- SmPdSb<sub>2</sub> (P4/nmm, no. 129), 121Sb Mössbauer spectrum: DFT-r2SCAN mean isomer shift δ with respect to InSb -0.16 mm/s
- Ca<sub>2</sub>CuSb<sub>2</sub> (Cmc2<sub>1</sub>, no. 36), 121Sb Mössbauer spectrum: r2SCAN+rVV10 mean isomer shift δ with respect to InSb 1.04 mm/s
- Pd<sub>12</sub>GaSb<sub>3</sub> (P4/mmm, no. 123), 121Sb Mössbauer spectrum: DFT-r2SCAN mean isomer shift δ with respect to InSb 0.43 mm/s
- BaAuSb<sub>3</sub> (P2<sub>1</sub>/m, no. 11), 121Sb Mössbauer spectrum: r2SCAN+rVV10 mean isomer shift δ with respect to InSb -1.89 mm/s